HSE06 hybrid DFT gives Au6Cs3RbS5 [P31m, trigonal] a computed band gap of 3.08 eV.

GGA-PBEsol gives a cobalt atom occupying a lithium lattice site (CoLi) in ILiO3 [P3, trigonal] (1-in-6 replacement) a substitution energy of 4.06 eV.

r2SCAN+rVV10 predicts that a film of LiOH (001) (P4/nmm) on NaH (100) (Fm-3m), coincidence cell 2 has an interfacial work of separation of 0.389 J/m2, a minimum atom–atom distance between film and substrate of 1.52 angstrom and a dipole-induced potential shift at the interface of -1.15 eV.

r2SCAN meta-GGA predicts that AgAl2CrIr2Ti2 [P-4m2, tetragonal] has an ε′(633 nm) of 9.8 and an ε2 at 633 nm of 23.

MGGAC predicts that C2FeSc [P4/nmm, tetragonal] has a density of states within about 0.2 eV of the Fermi energy of 0.413 states/eV per atom, a spin polarization near the Fermi level of -21.80 % and a highest spin moment of any atom of 2.260 Bohr magnetons.

r2SCAN meta-GGA gives 2H-CSi [P63mc, hexagonal] ((11-20) in-plane biaxial strain of +1.6%) an ε⊥ (normal to the (11-20) plane) of -0.414 %.

r2SCAN+rVV10 gives a film of Mo2GaC (10-10) (P63/mmc) on CdSnAs2 (101) (I-42d) (remark: this method failed a lab check: work of separation) an interfacial work of separation of 1.27 J/m2.

r2SCAN meta-GGA gives B2MgO5Sr [P21/c, monoclinic] a highest LO frequency of the IR-active modes of 1484 cm^-1.

HSE06 + SOC predicts that electrons in S5Ta [P21/m, monoclinic] has a Seebeck coefficient α for a doping density of 1e+18/cm³ at 300 K of -7 μV/K and a Seebeck coefficient α for a doping density of 1e+19/cm³ at 300 K of -7 μV/K.

r2SCAN+rVV10 gives NbO6W2 [P42/mnm, tetragonal] a density of states within about 0.4 eV of the Fermi energy of 0.422 states/eV per atom.

RPBE predicts that the (100) surface of CaIrB [Cmce] (slab: large) has a RPBE-calculated carbon adsorption energy ΔE_C* of 2.64 eV, a RPBE-calculated oxygen adsorption energy ΔE_O* of -0.70 eV and a RPBE adsorption energy difference E_ads(C) − E_ads(O) of 3.335 eV.

r2SCAN+rVV10 predicts that HfGeTe4 [Cmc21] has an effective mass of electrons along the crystallographic a axis of 0.33 m_0, an electron effective mass along the c axis of 0.38 m_0 and an electron effective mass along the b axis of 0.55 m_0.

r2SCAN meta-GGA predicts that Al2FeGa [P42/mnm, tetragonal] has a formation energy per atom of -0.20 eV atom⁻¹.

r2SCAN+rVV10 gives Se2Y [Immm, orthorhombic] a mh* (∥ b) of 0.22 m_0, a hole effective mass along a of 0.49 m_0 and a hole mass parallel to the c-axis of 2.6 m_0.

r2SCAN+U predicts that CrMn2Na2O6 [C2, monoclinic] has an average spin moment per Cr atom including induced moments of 3 Bohr magnetons.

r2SCAN meta-GGA gives the (011) face of B12C2Mg [Imma, orthorhombic] (2 B termination above Mg) a mean tensile surface stress (τ11 + τ22)/2 of 0.5 N/m.

r2SCAN+rVV10 predicts that Ta2RuTe4 [P-1] (remark: metallic, and in good metals electrons carry most of the heat) has a bulk-to-shear modulus ratio of 2.32, a vl of 2.85 km s⁻¹, a shear wave velocity of 1.49 km s⁻¹, a mean acoustic wave velocity of 1.67 km s⁻¹, a T_Debye of 167 K and a lower limit of lattice thermal conductivity of 0.37 W m-1 K-1.

r2SCAN+rVV10 predicts that K2Li2PaTe4 [C2/m, monoclinic] has a conduction-band effective mass of 7.20 m_0.

r2SCAN+rVV10 gives Sn2P2O7 [C2/c] a computed band gap of 2.81 eV.

r2SCAN meta-GGA predicts that Cr3Rh3Ir2 [Immm] has an interband contribution to ε2 at 0.5 eV of 117, an interband contribution to ε2 at 0.75 eV of 95, an interband contribution to ε2 at 1 eV of 72, an interband contribution to ε2 at 1.25 eV of 56, an interband contribution to ε2 at 1.5 eV of 46 and an interband contribution to ε2 at 2 eV of 34.

r2SCAN meta-GGA predicts that Cu3O8P2 [P-1, triclinic] has a me* at 34° from the (100) plane normal of 13 m_0 and an electron effective mass at 36° from the a axis of 41 m_0.

HSE06 hybrid DFT predicts that HfSe4Te [C2/m, monoclinic] has a computed band gap of 1.02 eV.

r2SCAN+rVV10 gives AuCsPuS3 [Cmcm, orthorhombic] a VB effective density of states at 300 K of 7e+19 per cm³, a spacing between the uppermost valence band and the next one of like spin of 0.29 eV and a separation of the valence-band edges of the two spin channels of 0.45 eV.

HISS+SOC predicts that D022 Al3Ta ((001) plane strained biaxially by +2%, remaining dimensions unchanged) has a min. optical phonon freq. at Γ (imag. as negative) of 164.0 cm^-1.